sodium barium uranium oxide (NaBaUO4) in #107
functional: r²SCAN+U
energy above hull: 77 meV/atom
density: 6.20 g/cm³

RbSbH2Br8 in #2
functional: HSE06
computed least direct gap: 2.19 eV
computed band gap with spin-orbit coupling: 2.04 eV
computed least direct gap with spin-orbit coupling: 2.11 eV

face-centered cubic aluminum (100)/body-centered cubic silver phosphate (100)
functional: r²SCAN+rVV10
shortest distance across: 1.83 Å
interface dipole: -0.677 eV

Rb2CaCd2O4 in C2/m, at 300 K
functional: r2SCAN
frequency below which heat is carried in 100 nm grains (50%): 58 cm-1
frequency below which heat is carried in 100 nm grains (90%): 230 cm-1

trigonal Se in P3121, +4.5% shear strain between [11-20] and [0001]
functional: HSE06+BSE
median energy of the optical transitions: 3.663 eV

SrGa2O4 (strontium gallate) in #4, lattice parameters set to SrAl2O4 values
functional: DSH
computed smallest direct gap: 6.832 eV

Ba2Sr6PdAu in Fm-3m
functional: r2SCAN
mean Bader charge (Ba): 0.35 e
mean Bader charge (Pd): -2.58 e
mean Bader charge (Au): -2.36 e

YBO2Te in #36
functional: r2SCAN
bulk modulus: 44 GPa

SrLaIn4 in P-6m2
functional: r2SCAN
computed band gap: 0.00 eV

V2CoRh3 in Cmmm
functional: r²SCAN with spin–orbit coupling
orbital moments (spins along b, V): -0.014 μB
orbital moments (spins along b, Co): 0.070 μB
orbital moments (spins along a, V): -0.010 μB
orbital moments (spins along a, Co): 0.075 μB

MgCu2-type Os2Ce
functional: r2SCAN
permittivity at 633 nm (ε1): -3.9
permittivity at 633 nm (ε2): 24

Ga2SiSe in #122, Si-site N (NSi)
functional: DD-RSH-CAM
transition level above valence band (+1/0): 1.36 eV
transition level below conduction band (+1/0): 0.46 eV
transition level above valence band (0/-1): 1.40 eV
transition level below conduction band (0/-1): 0.43 eV

sodium thallium cerium iodide (Na2TlCeI6) in #146
functional: HSE06
computed band gap: 3.85 eV

cesium indium plutonium chloride (CsIn2PuCl6) in #5
functional: r²SCAN+U
mean Bader basin volume (Cs): 39.9 Å³
mean Bader basin volume (In): 37.4 Å³
mean Bader basin volume (Pu): 20.7 Å³
mean Bader basin volume (Cl): 35.2 Å³

sodium copper iron oxide (Na2CuFeO4) in #10
functional: r²SCAN+U
energy above hull: 27 meV/atom
density: 4.60 g/cm³

AuAgTe2Se2 in #13
functional: r²SCAN+rVV10
shear modulus: 19.0 GPa
Young's modulus: 49.3 GPa
Poisson ratio: 0.30
density: 7.71 g/cm³
hydrostatic bulk modulus: 38.2 GPa
universal anisotropy index: 1.0

cubic potassium chloride (100) on a monoclinic SrGa4O7 (001) substrate
functional: r²SCAN+rVV10 with HSE06 band edges
valence offset (film less substrate): -1.19 eV
conduction offset (film less substrate): 1.03 eV

scandium indium gallium nitride (ScIn3GaN5) in #160, -0.75% equibiaxial strain in (0001)
functional: r2SCAN
lowest optical phonon at the zone centre (negative if imaginary): 50.78 cm⁻¹

AgK2AsBr6 in #148
functional: r²SCAN+rVV10 shifted to the HSE06 gap
computed onset above band gap: 0.94 eV
onset of direct absorption at 10 per μm: 2.86 eV
direct absorption at 589 nm: 0.00 per μm
efficiency of an ideal solar cell 0.5 μm thick by direct absorption: 3.9 %

MgTi3N4 in Pm-3m
functional: r²SCAN with the coupling to phonons
Sommerfeld coefficient γ in r2SCAN: 6.94 mJ/(mol K²)

rubidium platinum gold oxide (Rb2PtAuO4) in #38
functional: r2SCAN
sizes of spin moments (with spin-orbit coupling, Pt): 0.31 μB

Y4RuIn2 intermetallic in #12
functional: r2SCAN
quadrupole coupling size (In): 205 MHz
highest NQR line (In): 33.8 MHz

C12H10CrO6 in #4
functional: r²SCAN+rVV10
volume: 10.2 Å³/atom

titanium platinum nickel germanide (Ti3Pt2NiGe3) in #156
functional: PBEsol
remark: without LO-TO splitting
highest zone-center phonon: 308 cm-1

LaAu5Zn intermetallic in #119
functional: r2SCAN
mean Bader basin volume (La): 20.2 Å³
mean Bader basin volume (Au): 20.8 Å³
mean Bader basin volume (Zn): 12.8 Å³

Sc2ZnGa8 intermetallic in #123
functional: r2SCAN
bulk modulus: 78 GPa

amorphous Ge35Sb8Se57
functional: r2SCAN
remark: a learned potential made the glass
static dielectric constant: 15.806

lanthanum cobalt aluminum sulfide (La3CoAlS7) in #173, (10-10) surface, S termination above LaS, from the bulk band edges
functional: HSE06
surface electron affinity: 3.52 eV

ferroelectric LiNbO3 in R3c
functional: r2SCAN
energy above hull: 0.0 meV/atom
cohesive energy: 6.10 eV/atom
density: 4.64 g/cm³
lab value: density = 4.7 g/cm³ (single crystal, Li-deficient)

La2SbS5Br in #62
functional: r2SCAN
electron effective mass: 0.27 m_e

CrAsTe in Pca21, (100) surface, 12.6 Å film
functional: r2SCAN
largest spin moment on one atom: 3.207 μB

tantalum tungsten selenide (TaWSe5) in #15
functional: r2SCAN
density: 7.223 g/cm³
mean distance to the nearest neighbour: 2.452 Å
lattice constant a: 10.62 Å
lattice constant b: 7.803 Å
lattice constant c: 9.146 Å
β of the conventional cell: 112.8 °